First-principles data

Formula  Space group  System  Method  Remark  Result  expt.
MgGa2Se2Te2  C2, monoclinic  -  r2SCAN+D3(BJ)  -  lowest zone-center optical phonon frequency (negative if imaginary) 62.16 cm-1; direction-averaged optical dielectric constant 6.859; long-wavelength refractive index n_∞ averaged over polarisation directions 2.619  -
ZrTa2O7  C2/c  interstitial H  the study of a defect in DD-RSH-CAM (with r2SCAN's lattice and size correction)  -  DD-RSH-CAM donor transition level below the conduction band minimum 0.77 eV; defect acceptor ionization energy E_A − E_V from DD-RSH-CAM 5.17 eV; depth of the deepest CTL from the closest band edge (DD-RSH-CAM functional) 0.77 eV; H⁺ interstitial formation energy for E_F at the top of the valence band (DD-RSH-CAM, chemical potential set by H2 gas) -3.42 eV  -
La3YIn4  P4/mmm  -  r2SCAN meta-GGA  -  minimum Y–In interatomic distance 3.25 Å; minimum La–In interatomic distance 3.42 Å  -
NbS2Cl2  C2/m, monoclinic  -  r2SCAN0  -  theoretical bandgap energy 3.5 eV  band gap = 1.89 eV (single crystal, 298 K, indirect, optical absorption)
Ba3CaFe2O9  P6_3/mmc, hexagonal  -  r2SCAN+U  -  Néel temperature 21 K; T_ord (mean field) 52 K; Curie-Weiss temperature θ_CW -80 K; magnon bandwidth W 11 meV; spin-wave velocity v_sw (maximum) 6.1 km s⁻¹; minimum spin-wave velocity 1.2 km s⁻¹  -
NiPdZn5  P4/mmm, tetragonal  -  r2SCAN meta-GGA  -  minimum Ni–Zn interatomic distance 2.43 Å; shortest Zn–Zn distance 2.54 Å; minimum Pd–Zn interatomic distance 2.63 Å  -
CaCoSi4O10  Ccce  at 300 K  r2SCAN+U  -  median group velocity of heat-carrying phonons along the direction of highest thermal conductivity 1.7 km s⁻¹  -
Fe2Pt5Al  Pbam, orthorhombic  -  r2SCAN meta-GGA  -  DOS(E_F) 0.44 per eV per atom  -
TaRhCuGa  F-43m, cubic  -  HSE06 hybrid DFT  -  theoretical minimum direct band gap 1.48 eV; theoretical band gap with SOC 0.34 eV; theoretical direct gap E_g,dir with spin-orbit coupling included 1.37 eV  -
TiVRu  P3m1, trigonal  -  r2SCAN meta-GGA  -  Bader partial charge averaged over Ti sites 1.28 e; Bader partial charge averaged over V sites 0.53 e; Bader partial charge averaged over Ru sites -1.81 e  -
K3AgS2  R-3c, rhombohedral  -  r2SCAN+rVV10 shifted to the HSE06 gap  -  direct absorption onset at α = 1 μm⁻¹ 4.00 eV; theoretical optical absorption onset relative to E_g 0.61 eV; direct absorption onset at α = 10 μm⁻¹ 4.39 eV; optical absorption coefficient for vertical transitions at a wavelength of 589 nm 0.00 per μm; ideal solar cell efficiency for a 0.5 μm thick absorber with direct absorption only 0.2 %  -
Co2PdNb4S12  C2/m, monoclinic  -  r2SCAN meta-GGA  -  interlayer sliding barrier 2.20 meV Å⁻²; sliding energy barrier (higher value if there are two interlayer gaps) 2.20 meV Å⁻²  -
CdSr on amorphous Al2O3  -  -  r2SCAN with HSE06 band edges  a learned potential made the glass; doubtful  Schottky barrier height for holes 5.107 eV  -
CdNi2Br6  P-31m, trigonal  -  rVV10  doubtful  average electron effective mass 1.43 mₑ  -
Au2N4TeSe  P-1  P-1 order with 100% unlike pairs  r2SCAN+D3(BJ)  -  atomic volume 24 Å3/atom  -
Ni4GeSb  Cmcm, orthorhombic  -  r2SCAN meta-GGA  -  lightness (L*) 79; CIELAB a* (+ red, − green) 4; CIELAB yellow-blue coordinate b* 8; CIELAB chroma 9  -
Sr2AlIrO6  Fm-3m, cubic  (100) slab  r2SCAN meta-GGA  -  γ_surf 1.4 J m⁻²  -
Ba2Ac2Te5  Cmce, orthorhombic  -  r2SCAN+rVV10  -  Te 5s-band center vs. VBM (occupied states) -9.99 eV; Te 5p PDOS per atom integrated over occupied states 4.8; Te 5p-band center vs. VBM (occupied states) -1.67 eV  -
La2YLuO6  P2_1/c, monoclinic  -  DFT (PBEsol)  -  bulk modulus K 149 GPa  -
Y6BSe3S2  C2/m, monoclinic  -  r2SCAN meta-GGA  -  DOS(E_F) 0.35 per eV per atom  -
BaLaO2I  P2_1/m, monoclinic  -  r2SCAN+rVV10  -  Bader partial charge averaged over Ba sites 1.51 e; Bader partial charge averaged over La sites 2.02 e; Bader partial charge averaged over O sites -1.37 e; Bader partial charge averaged over I sites -0.78 e  -
BaSn2As2  R-3m, rhombohedral  -  r2SCAN+rVV10  -  solar absorptance of an opaque sample 52 %; daylight transmission at 10 nm thickness 18 %; spectral extent of optical hyperbolicity 0.00 eV; average interband contribution to Im(ε) in the 800–2500 nm range 8.8  -
CaNi5Al7  Imm2  -  r2SCAN meta-GGA  -  Ca 3d PDOS at E_F (states/eV/Ca atom) 0.45; Ni 3d PDOS at E_F (states/eV/Ni atom) 0.54; Al 3p PDOS at E_F (states/eV/Al atom) 0.35  -
Li3Nb4O12  P1, triclinic  -  r2SCAN meta-GGA  without LO-TO splitting  ω_max(Γ) 909 cm-1  -
Ti4GaSnN2  P-6m2, hexagonal  -  r2SCAN meta-GGA  -  imaginary part of the interband dielectric function at 0.5 eV 64; imaginary part of the interband dielectric function at 0.75 eV 45; imaginary part of the interband dielectric function at 1 eV 30; imaginary part of the interband dielectric function at 1.25 eV 21; imaginary part of the interband dielectric function at 1.5 eV 20; imaginary part of the interband dielectric function at 2 eV 23  -
VS4I  P-1, triclinic  -  r2SCAN+rVV10  -  V 3d PDOS at E_F (states/eV/V atom) 1.29; S 3p PDOS at E_F (states/eV/S atom) 0.10; I 5p PDOS at E_F (states/eV/I atom) 0.15  -
Tl3MnHf2Se6  C2/m, monoclinic  -  r2SCAN+rVV10  -  size of the Hf NMR quadrupolar coupling C_Q 229 MHz; highest NQR transition frequency for Hf 49.0 MHz  -
Mg2NiIn2  Ibam, orthorhombic  -  r2SCAN meta-GGA  -  R at λ = 450 nm 66 %; R at λ = 550 nm 61 %; R at λ = 633 nm 65 %; R at λ = 650 nm 66 %  -
Bi2OS2  P4/nmm, tetragonal  tin substitutional on bismuth (Sn_Bi), 2c site (0.25, 0.25, 0.63)  r2SCAN+rVV10 with HSE06 band edges  -  (0/−1) acceptor level above the valence band 0.64 eV; (0/−1) acceptor level below the conduction band 0.64 eV  -
CuScCl4  C2/c, monoclinic  -  r2SCAN+rVV10  -  exfoliation energy without layer relaxation 17.0 meV Å⁻²; bulk interlayer spacing 7.47 Å; closest atomic contact between neighboring layers 3.38 Å  -
MnCo3GaAl  P3m1  -  r2SCAN meta-GGA  -  atomic volume 12 Å3/atom  -
FrBa2Cr2F11  I4/mmm, tetragonal  -  r2SCAN+SOC  -  Cr orbital magnetic moment (spin quantization axis along c) -0.025 μ_B; orbital moment μ_L of Cr for spins parallel to the a axis -0.026 μ_B  -